Computed values

| formula | space group | theory | unit cell volume (8 atoms) [Å³] | volume per atom [Å³] |
|---|---|---|---|---|
| NbWCN | Pmma | PET-MAD-S 1.6 (machine-learned potential) | 84.51 | 10.56 |